First-principles data

GFN1-xTB (tight binding) run on Ti3N (P6322) finished: volume of the unit cell = 109.9 Å³, number of formula units Z = 2
r²SCAN+SOC run on Cs₄TlCl₅ (I4, no. 79) finished: volume of the unit cell (Z = 2) = 820.0 Å³, volume per atom = 41.00 Å³
MACE-MPA-0 (machine-learned potential) run on Ba₁₀MgCd (I4/mmm, no. 139) finished: volume of the unit cell = 1324 Å³, number of formula units Z = 2
r2SCAN meta-GGA run on Ag2CdGeTe4 (I-4) finished: volume of the unit cell = 516.8 Å³, number of formula units Z = 2, volume per atom = 32.30 Å³
r2SCAN meta-GGA run on LiMnGe (P2₁/m, no. 11) finished: volume of the unit cell = 96.12 Å³, number of formula units Z = 2, volume per atom = 16.02 Å³
DFT (PBEsol) run on Ca₂Fe₇Ge₅ (I4/mmm, no. 139) finished: volume of the unit cell (Z = 2) = 407.4 Å³
r2SCAN meta-GGA run on ZrTi2Ni4Si4 (Immm) finished: volume of the unit cell = 290.0 Å³, number of atoms in the cell = 22
r²SCAN+D3(BJ) run on ZrBrCl (P2₁/m, no. 11) finished: volume of the unit cell = 143.5 Å³, number of formula units Z = 2
r2SCAN meta-GGA run on Ca₂AgO₃ (P-1, no. 2) finished: volume of the unit cell (12 atoms) = 163.2 Å³, volume per atom = 13.60 Å³
DFT (PBE) run on rock salt HfC finished: volume of the unit cell (8 atoms) = 100.8 Å³
r2SCAN meta-GGA run on LiCo2FeS4 (Pc) finished: volume of the unit cell = 300.5 Å³, number of atoms in the cell = 16
r2SCAN meta-GGA run on SrMg₂Ti₂O₇ (Imm2, no. 44) finished: volume of the unit cell = 266.2 Å³, number of atoms in the cell = 24